According to r2SCAN+U+rVV10, TaVI₆ (tantalum vanadium iodide) (space group P3̄1m) has a unit cell volume (8 atoms) of 288.6 Å³ and a volume per atom of 36.07 Å³.